DFT results

Na4SnSe4 [P-42m, tetragonal] | r2SCAN+rVV10 | density: 3.15 g/cm^3 | cohesive energy (E_coh): 3.07 eV atom⁻¹; vs experiment: Na4SnSe4 (tetragonal): density 3.61 g/cm³ (single crystal, calculated from X-ray cell)
Sr3Mg5BeN6 [Cmc21] | r2SCAN+rVV10 | density: 3.90 g/cm^3 | energy above the convex hull of competing phases: 85 meV per atom | cohesive energy (E_coh): 4.07 eV atom⁻¹
HfSiO4 [I41/amd, tetragonal] | DFT (PBEsol) | calculated smallest direct gap: 5.72 eV
Ba2SmReO6 [Fm-3m, cubic] | DFT (PBE) (remark: 4f moments left out) | maximum local moment m_max: 0.73 μB | μ_0M_s: 0.00 T | unsigned degree of spin polarisation at E_F: 0.0 % | energy change from FM to the most stable non-FM ordering: -92 meV per magnetic atom
Na4AlGe [P4/nmm, tetragonal] | DFT (PBEsol) | electron-phonon resistivity at 300 K: 14.3 micro-ohm cm
PbTiO3 [P4mm], +3% biaxial strain in the (001) plane | DFT (PBEsol) | lowest q = 0 optical phonon frequency ν_opt (minus sign if imaginary): -106.5 cm^-1
rocksalt LiCl, (001) biaxial strain, ε = -1% | hybrid DFT (HSE06) | calculated energy gap: 8.03 eV; vs experiment: unstrained LiCl (rock salt, Fm-3m): band gap 9.4 eV (mostly low-temperature values)
RbCu3O2 [C2/c, monoclinic] | DFT (r2SCAN) | net magnetization: 0.00 μ_B/atom
Cs2NaNiF6 [C2/m, monoclinic] | r2SCAN+U | density: 4.58 g/cm^3 | energy above the convex hull of competing phases: -4 meV per atom
ordered K0.5Li0.5 [Pm-3m, cubic] | WC | density of states within about 0.4 eV of the Fermi energy: 0.631 states/eV per atom
Cs3BaSbTe [P-6m2, hexagonal] | r2SCAN+rVV10 | atomic volume: 44.0 Å³/atom
TlOCl [P4/nmm] | r2SCAN+rVV10 | density: 8.37 g/cm^3 | energy above the convex hull of competing phases: 71 meV per atom | cohesive energy (E_coh): 2.99 eV atom⁻¹ | density of states at the Fermi level: 0.07 per eV per atom